tetragonal Hf2RhCu [P4/mmm] was studied in r²SCAN, where its mean Bader charge (Hf) equals 1.48 e, its mean Bader charge (Rh) equals -1.71 e and its mean Bader charge (Cu) equals -1.25 e.
Se at the Cl position (SeCl) in orthorhombic WO2Cl2 [Pmc2_1] (in equilibrium with the phases into which the crystal would decompose) was studied in r²SCAN+rVV10 with HSE06 band edges (remark: further charges may be stable), where its formation energy with Fermi level at valence band top (charge +3) equals -3.04 eV, its formation energy with Fermi level at valence band top (charge +2) equals -1.89 eV, its formation energy with Fermi level at valence band top (charge +1) equals -0.60 eV, its formation energy with Fermi level at valence band top (charge 0) equals 1.49 eV and its formation energy with Fermi level at valence band top (charge -1) equals 3.76 eV.
Cu2S [P43212] was studied in r²SCAN, where its largest shear thickness coupling k2 equals 0.0 %, its largest clamped film e31f equals 0.07 C/m² and its largest harvesting figure equals 0.04 GPa.
Within r²SCAN, tetragonal K2ZrWN4 [I-4] is found to have an electron density of states mass of 1.5 m_e, an effective density of conduction states at 300 K of 4.8e+19 per cm³, a distance to the next conduction band of 0.46 eV, a hole mass of 1.4 m_e, a hole density of states mass of 2.5 m_e and an effective density of valence states at 300 K of 1e+20 per cm³.